| formula | symmetry | method | colour CIELAB (L*) | colour CIELAB (a*) | colour CIELAB (b*) | colour CIELAB (C*) |
|---|---|---|---|---|---|---|
| SnGeS₂ | Pmm2 | r2SCAN | 76 | -2 | -3 | 3 |
| SnAuMgSc | Pmmm | r2SCAN | 79 | -1 | 1 | 1 |